Simulation summary

According to r²SCAN+rVV10, La3YSe4 (Cmmm) has a conventional cell volume of 431.7 Å³ and a number of formula units Z of 2. At the r2SCAN meta-GGA level, Pd2YBa (Pmmn) shows a volume of the unit cell (8 atoms) of 215.8 Å³. At the r²SCAN+rVV10 level, PtIr2Ge4 (R-3m) shows a cell volume V (hexagonal axes) of 351.4 Å³ and a number of formula units Z of 3. According to DFT (PBEsol), PtRhAs (F-43m) has a unit cell volume (12 atoms) of 190.7 Å³. According to OFR2, AlGa2ScN4 (P3m1) has a conventional cell volume (8 atoms) of 95.00 Å³ and a volume per atom of 11.88 Å³. According to PET-OMAD-S (machine-learned potential), BiNaSTe (Pmm2) has a volume of the unit cell (Z = 3) of 323.2 Å³ and a volume per atom of 26.93 Å³. At the r2SCAN meta-GGA level, Zn11Ba (I41/amd) shows a cell volume of 791.0 Å³, a number of atoms in the cell of 48 and a volume per atom of 16.48 Å³. According to SevenNet-0 (machine-learned potential), CsNiF3 (Pm-3m) has a unit-cell volume (Z = 1) of 76.37 Å³.